[OFR2] Mg5PtZn4 in P4/mmm: average DOS within approximately ±0.4 eV of the Fermi level = 0.297 states/eV per atom
[hybrid DFT (HSE06)] tetragonal HfIn2 in P4/mmm, no. 123, neutral interstitial C (C_i), 24 atoms per supercell: average DOS within approximately ±0.4 eV of the Fermi level = 0.484 states/eV per atom
[DFT (r2SCAN)] hexagonal ZrTaNb4N6 in P-6m2, no. 187: average DOS within approximately ±0.4 eV of the Fermi level = 0.243 states/eV per atom
[GFN1-xTB (tight binding)] cubic ZnTi2O4 in Fd-3m, no. 227, +1% biaxial strain parallel to (111): average DOS within approximately ±0.4 eV of the Fermi level = 1.305 states/eV per atom, E(ε) − E(0) = 1.070 meV atom⁻¹, mean in-plane normal stress in the tension-positive convention = 1.383 GPa
[LDA (VWN)] cubic TiS2 (titanium disulfide) in Pa-3, no. 205: average DOS within approximately ±0.4 eV of the Fermi level = 0.692 states/eV per atom
[DFT (PBEsol)] tetragonal USiS in P4/nmm, no. 129, neutral S monovacancy (V_S), 24 atoms per supercell: average DOS within approximately ±0.4 eV of the Fermi level = 1.737 states/eV per atom, DOS spin polarization near EF = 52.64 %, net spin magnetisation per cell = 14.52 μB, maximum local spin moment = 1.585 μB
[r²SCAN+rVV10] tetragonal CdCrSn in P4/nmm, no. 129: average DOS within approximately ±0.4 eV of the Fermi level = 0.487 states/eV per atom, ω_max(Γ) of the simulation cell = 221.0 cm⁻¹, maximum local spin moment = 3.790 μB
[DFT (r2SCAN)] orthorhombic HfZrV6Ge4 in Amm2, no. 38, -1.2% biaxial strain parallel to (001) (remark: doubtful: the average over energy may be far from the value at the Fermi level itself, and can even change the other way): average DOS within approximately ±0.4 eV of the Fermi level = 0.467 states/eV per atom
[DFT (r2SCAN)] tetragonal CaZn4Ge3 in P4/mmm, no. 123, Al substituting for Ge (Al_Ge) (5-fold site), 1 out of 12: average DOS within approximately ±0.4 eV of the Fermi level = 0.174 states/eV per atom
[revTPSS] La2W4SiGe3C2 in I4mm, -0.8% uniaxial strain along [110]: average DOS within approximately ±0.4 eV of the Fermi level = 0.452 states/eV per atom
[r²SCAN-L] orthorhombic Pd2InSn in Pmmm, no. 47: average DOS within approximately ±0.4 eV of the Fermi level = 0.405 states/eV per atom
[DFT (PBEsol)] tetragonal Zr2Pd9Ga in P4/mmm, no. 123, Ta substituting for Zr (Ta_Zr), 1 out of 4: average DOS within approximately ±0.4 eV of the Fermi level = 0.196 states/eV per atom
[hybrid DFT (HSE06)] trigonal Fe6Ga2B in P31m, no. 157, neutral Ga monovacancy (V_Ga), 27 atoms per supercell: average DOS within approximately ±0.4 eV of the Fermi level = 0.205 states/eV per atom, DOS spin polarization near EF = -32.00 %, maximum local spin moment = 3.101 μB
[hybrid DFT (HSE06)] cubic Ba2MgRuO6 in Fm-3m, no. 225, Mn substituting for Ru (Mn_Ru), 1 out of 4 (remark: not the ground state): average DOS within approximately ±0.4 eV of the Fermi level = 0.246 states/eV per atom, DOS spin polarization near EF = 66.38 %, net spin magnetisation per cell = 7 μB, maximum local spin moment = 2.787 μB
[DFT (LDA)] trigonal Si3C in P3m1, no. 156, at 9 GPa: average DOS within approximately ±0.4 eV of the Fermi level = 0.297 states/eV per atom
[hybrid DFT (HSE06)] monoclinic Ca2RhGeSn in C2/m, no. 12: average DOS within approximately ±0.4 eV of the Fermi level = 0.330 states/eV per atom